crystal, space group, system, functional, remark, result
Ba4SeS3, Cmmm, "sulfur vacancy, site multiplicity 4, Wyckoff letter e, coordinates 0.25 0.25 0", DD-RSH-CAM, further charges may be stable, transition level ε(2+/+) measured from the VBM 2.36 eV; transition level ε(2+/+) measured down from the CBM 1.36 eV; transition level ε(+/0) measured from the VBM 3.49 eV; transition level ε(+/0) measured down from the CBM 0.22 eV
stannite CuZn2InS4, I-42m, indium-on-zinc antisite, r2SCAN with HSE06 band edges, -, transition level ε(+/0) measured from the VBM 2.02 eV; transition level ε(+/0) measured down from the CBM 0.03 eV
V2O3(SeO3)2, P21/c, "S on O's site, site 4e at 0.06 0.54 0.84", DD-RSH-CAM, further charges may be stable, transition level ε(4+/2+) measured from the VBM 2.28 eV; transition level ε(4+/2+) measured down from the CBM 2.38 eV; transition level ε(2+/0) measured from the VBM 2.47 eV; transition level ε(2+/0) measured down from the CBM 2.19 eV
ThOSe, P4/nmm, thorium self-interstitial, r2SCAN with HSE06 band edges, further charges may be stable, transition level ε(4+/3+) measured from the VBM 1.18 eV; transition level ε(4+/3+) measured down from the CBM 0.43 eV; transition level ε(3+/2+) measured from the VBM 1.44 eV